Compound  Symmetry  Theory  Theoretical minimum vertical band gap in the presence of SOC [eV]
rhombohedral K2PdTe3O12  R-3m  r²SCAN  1.79